DFT results

The (001) surface plane of strontium platinum germanide (SrPtGe₃) (space group I4mm, tetragonal) (terminated by Pt over 2 Ge) was studied in r2SCAN meta-GGA, where its electron work function equals 4.9 eV.
Within r2SCAN meta-GGA, the (311) surface plane of intermetallic YbIr₂ (space group Fd3̄m, cubic) (terminated by Yb over 3 Ir) is found to have an electron work function of 3.8 eV.
The (0001) surface plane of D019 Fe₃Ge (space group P6₃/mmc, hexagonal) (terminated by Fe₃Ge over Fe₃Ge) was studied in r2SCAN meta-GGA, where its electron work function equals 4.7 eV.
Within r2SCAN meta-GGA, the (101̄0) surface plane of intermetallic Co₂Al₅ (space group P6₃/mmc, hexagonal) (terminated by half a plane of Al over Al) is found to have an electron work function of 4.4 eV.
The (112̄2) surface plane of platinum boride (Pt₂B) (space group P3̄m1, trigonal) was studied in r²SCAN+rVV10, where its electron work function equals 5.3 eV.
The (20-21) surface of SrNi2Ir3 (space group P6/mmm) (no spin) was studied in r2SCAN meta-GGA, where its electron work function equals 3.9 eV.
The (123) surface plane of intermetallic Sc₅ZrIn₆ (space group Immm, orthorhombic) (terminated by Sc₅ZrIn₆ over Sc₅ZrIn₆) was studied in r2SCAN meta-GGA, where its electron work function equals 4.0 eV.
The (110) surface plane of intermetallic BaIrIn₂ (space group Cmcm, orthorhombic) (film thickness 4.1 Å) was studied in DFT-LDA (remark: doubtful), where its electron work function equals 3.2 eV.
Within r2SCAN meta-GGA, the (100) surface plane of beta-pyrochlore RbOs₂O₆ (terminated by O over 2 Os) is found to have an electron work function of 4.8 eV.
Within r2SCAN meta-GGA, the (145̄0) surface plane of intermetallic La₃Ni₄ (space group R3̄, rhombohedral) (nonmagnetic calculation) is found to have an electron work function of 2.5 eV.
Within r2SCAN meta-GGA, the (010) surface plane of intermetallic Fe₂CoAl₈ (space group C2/m, monoclinic) is found to have an electron work function of 4.5 eV.
The (011̄2) surface plane of Mn₃Nb(PO₄)₆ (space group R3, rhombohedral) (terminated by 2 O (out of 3 O) over O) was studied in r2SCAN meta-GGA, where its electron work function equals 8.1 eV.
The (100) surface plane of half-Heusler MgNiBi (terminated by MgBi over Ni) was studied in r2SCAN meta-GGA, where its electron work function equals 3.9 eV.
Within r2SCAN meta-GGA, the (10-10) surface of Y5Ir3 (space group P63/mcm) (ending in YIr over Y) is found to have an electron work function of 3.1 eV.
Within r2SCAN meta-GGA, the (001) surface plane of intermetallic Sc₃Ag₄ (space group I4/mmm, tetragonal) (terminated by Sc over Ag, Ag, Sc and Ag) is found to have an electron work function of 3.2 eV.
A film with its surfaces parallel to the (100) planes of intermetallic LaBi₃ (~9 Å slab cut parallel to {110} of the tetragonal parent structure, with Pb occupying the outermost Bi sites) was studied in DFT (PBEsol), where its electron work function equals 3.5 eV.